Within r2SCAN, CAs2O5 [P212121] is found to have a crystallographic density D_x of 2.91 g/cm³, an E_hull (compound itself excluded from the hull) of 34 meV/atom and a cohesive energy (E_coh) of 4.71 eV atom⁻¹.
Tl3In2F7 [P312] was studied in optB86b-vdW, where its crystallographic density D_x equals 6.39 g/cm³ and its E_hull (compound itself excluded from the hull) equals 96 meV/atom.
ScBeC [P63/mmc] was studied in r2SCAN, where its crystallographic density D_x equals 3.59 g/cm³, its E_hull (compound itself excluded from the hull) equals 26 meV/atom, its cohesive energy (E_coh) equals 5.67 eV atom⁻¹ and its electronic DOS g(E_F) equals 0.36 per eV per atom.
CdNiF6 [R-3] was studied in r2SCAN+rVV10, where its crystallographic density D_x equals 4.31 g/cm³, its E_hull (compound itself excluded from the hull) equals 67 meV/atom and its cohesive energy (E_coh) equals 3.43 eV atom⁻¹.
Experimentally, V2O3 (R-3c) has a cohesive energy of 6.21 eV per atom (heats of formation). Experimentally, V2O3 (corundum, R-3c) has a density of 4.87 g/cm³ (given as specific gravity). Within PBE, V2O3 [I41/amd] is found to have a crystallographic density D_x of 1.23 g/cm³ and a cohesive energy (E_coh) of 5.81 eV atom⁻¹.
Within r2SCAN+rVV10, Mg3PbSe [P-4m2] is found to have a crystallographic density D_x of 4.47 g/cm³, an E_hull (compound itself excluded from the hull) of 230 meV/atom, a cohesive energy (E_coh) of 2.70 eV atom⁻¹ and an electronic DOS g(E_F) of 0.19 per eV per atom.
Hg2Ni2SF6 [Fd-3m] was studied in r2SCAN, where its crystallographic density D_x equals 7.17 g/cm³, its E_hull (compound itself excluded from the hull) equals -27 meV/atom and its cohesive energy (E_coh) equals 3.44 eV atom⁻¹.
TaCoNi [Imma] was studied in r2SCAN, where its crystallographic density D_x equals 13.07 g/cm³, its E_hull (compound itself excluded from the hull) equals 82 meV/atom, its cohesive energy (E_coh) equals 5.94 eV atom⁻¹ and its electronic DOS g(E_F) equals 0.81 per eV per atom.
Within r2SCAN, NaNbMoO6 [P21] is found to have a crystallographic density D_x of 4.49 g/cm³, an E_hull (compound itself excluded from the hull) of 36 meV/atom and a cohesive energy (E_coh) of 5.79 eV atom⁻¹.
Within r2SCAN, Ag2Cu2Ga6O9 [P21/m] is found to have a crystallographic density D_x of 6.82 g/cm³, an E_hull (compound itself excluded from the hull) of 48 meV/atom, a cohesive energy (E_coh) of 4.55 eV atom⁻¹ and an electronic DOS g(E_F) of 0.07 per eV per atom.
Within PBEsol, Mg4AgAu3Sb4 [P-43m] is found to have a crystallographic density D_x of 7.917 g/cm³, an average nearest-neighbor distance ⟨d_NN⟩ of 2.775 Å, a unit-cell edge length a of 6.456 Å, a mean Ag–neighbor distance (8 nearest neighbors) of 2.810 Å and a mean Au–neighbor distance (8 nearest neighbors) of 2.791 Å.
ThZrN2S [P3m1] was studied in r2SCAN, where its crystallographic density D_x equals 7.47 g/cm³, its E_hull (compound itself excluded from the hull) equals 99 meV/atom and its cohesive energy (E_coh) equals 6.86 eV atom⁻¹.
ReOs6 [Pnma] was studied in r2SCAN, where its crystallographic density D_x equals 22.34 g/cm³, its E_hull (compound itself excluded from the hull) equals 2 meV/atom, its cohesive energy (E_coh) equals 8.09 eV atom⁻¹ and its electronic DOS g(E_F) equals 0.54 per eV per atom.
Na3Ni5O10Br2 [P1] was studied in r2SCAN+rVV10, where its crystallographic density D_x equals 3.97 g/cm³, its E_hull (compound itself excluded from the hull) equals 35 meV/atom and its cohesive energy (E_coh) equals 4.18 eV atom⁻¹.
Within r2SCAN, Rb2TlSn3F9 [Pm] is found to have a crystallographic density D_x of 4.58 g/cm³ and a cohesive energy (E_coh) of 3.93 eV atom⁻¹.
Ni3O4 [C2/m] was studied in r2SCAN+U, where its crystallographic density D_x equals 5.83 g/cm³ and its electronic DOS g(E_F) equals 0.12 per eV per atom.